Compound & Symmetry & System & Functional & Remark & Result \\
\hline
Na4(SeO4)2·3H2O & Fdd2 & - & DFT (r2SCAN) & - & distance to the next valence band 0.00 eV \\
AgO & P42/mmc & - & DFT-PBEsol & - & density of states within about 0.2 eV of the Fermi level 0.440 states/eV per atom; mean Fermi velocity 3.598 10⁵ m/s; Drude plasma energy (mean over directions) 3.403 eV; Drude plasma energy (in the basal plane) 3.004 eV; Drude plasma energy (along c) 4.085 eV; resistivity times mean free path, ρλ (mean over directions) 16.92 10⁻¹⁶ Ω m² \\
AgCd$_{2}$Ga$_{2}$LiS$_{6}$ & Pc, #7 & (1 0 0) facet & DFT (r2SCAN) & may be polar & surface energy 0.55 J/m² \\
Mn2CuAl3 & P4/mmm & - & DFT (r2SCAN) & - & wavelength (dip in reflectance) 500 nm; reflectance (dip in reflectance) 51 % \\
Pt3B2 & R-3c & (10-14) surface & DFT (r2SCAN) & - & surface energy 1.54 J/m² \\
F$_{5}$Fe$_{3}$O & Pmn2$_{1}$, #31 & - & r2SCAN+U shifted to the HSE06 gap & - & refractive index at long wavelengths 1.75; electronic permittivity 3.07; refractive index at 589 nm 1.83; birefringence at long wavelengths 0.134; birefringence at 589 nm 0.220; onset of direct absorption at 1 per μm 2.69 eV \\
CuNb(PO4)2 & P21/m & at 300 K & DFT (r2SCAN) & - & cubic forces at classical thermal displacements percent of harmonic 13; four phonon percent of heat carrying phonons scattering 20; tunnelling percent of conductivity 9 \\
AlB$_{4}$W & P6/mmm, #191 & - & HSE12s & - & density of states within about 0.2 eV of the Fermi level 0.249 states/eV per atom; shear modulus (Hill average) 127.4 GPa; Young's modulus (Hill average) 328.3 GPa; elastic constant C11 613.9 GPa; elastic constant C12 203.9 GPa; elastic constant C13 69.92 GPa \\
NiPtSi$_{2}$ & P2$_{1}$/m, #11 & O interstitial & DFT (r2SCAN) & - & binding energy of one added O atom 0.94 eV; volume that one added O atom takes up 10.8 Å³; change of the cell's net moment with one O atom added 0.00 μB \\
ordered VW$_{0.5}$Mo$_{0.5}$ & Fm$\bar{3}$m, #225 & pressure: 3 GPa & HSEsol & - & lowest optical phonon at the zone centre (negative if imaginary) 195.2 cm⁻¹ \\
CuLi$_{2}$O$_{4}$Rh & P2/m, #10 & - & DFT (r2SCAN) & - & calculated whole band gap of the insulating spin 1.01 eV \\
AuPt$_{2}$Sr$_{6}$ & P$\bar{3}$1m, #162 & - & DFT (r2SCAN) & - & states at Fermi level with spin-orbit coupling 0.48 per eV per atom \\
AlHf$_{3}$O & Cmcm, #63 & - & DFT (r2SCAN) & - & field gradient Vzz (Al) 2.38 ×10²¹ V/m²; field gradient's asymmetry (Al) 0.67; quadrupole coupling size (Al) 8.44 MHz; highest NQR line (Al) 2.36 MHz; field gradient Vzz (O) 1.74 ×10²¹ V/m²; field gradient's asymmetry (O) 0.94 \\
Ge$_{3}$Hf$_{2}$Ru$_{2}$Si & Amm2, #38 & - & hybrid DFT (HSE06) & - & formation energy -0.53 eV per atom \\
La3Bi3O11 & Pn-3 & - & hybrid DFT (HSE06) & - & calculated band gap 0.00 eV \\
Hg2CuTi-type CoSiTi$_{2}$ & - & lattice parameters set to Ti$_{2}$CoGa values & TASK & - & largest spin moment on one atom 1.668 μB \\
ordered Cd$_{0.8}$Zn$_{0.2}$Te & Cm, #8 & - & rev-vdW-DF2 & - & mean electron effective mass 0.05 electron masses \\
LaFeRuP2 & I-4m2 & - & DFT (r2SCAN) & - & mean Bader charge (La) 1.56 e; mean Bader charge (Fe) 0.27 e; mean Bader charge (Ru) -0.26 e; mean Bader charge (P) -0.78 e \\
ordered In$_{0.6}$Ga$_{0.2}$Al$_{0.2}$N & Cm & - & DFT (r2SCAN) & without LO-TO splitting & highest zone-center phonon frequency 700 cm⁻¹ \\
As$_{4}$Ga$_{5}$InP$_{2}$ & Pm, #6 & +2.4% equibiaxial strain in (001) & DSH & - & calculated smallest direct gap 1.145 eV \\
Ta3Nb4 & I4/mmm & -1.5% biaxial strain in the (110) plane & HSEsol & - & volume 17.3 Å³ per atom \\
Rb$_{2}$SnSrTe$_{4}$ & I$\bar{4}$2m, #121 & - & DFT-PBEsol & - & shear modulus (Hill average) 5.01 GPa; Young's modulus (Hill average) 13.63 GPa; elastic constant C11 29.53 GPa; elastic constant C12 5.14 GPa; elastic constant C13 9.59 GPa \\
Ag2ZnGeSe4 & I-4 & - & DFT (r2SCAN) & - & rms displacement along one axis at 298 K (Ag) 0.191 Å; rms displacement along one axis at 298 K (Zn) 0.139 Å; rms displacement along one axis at 298 K (Ge) 0.109 Å; rms displacement along one axis at 298 K (Se) 0.131 Å \\
Ba$_{5}$O$_{9}$Pt$_{2}$ & P321, #150 & - & DFT (r2SCAN) & - & energy above hull 0.0 meV/atom; cohesive energy 5.13 eV/atom; density 7.58 g/cm³; formation energy with spin-orbit coupling -2.194 eV/atom \\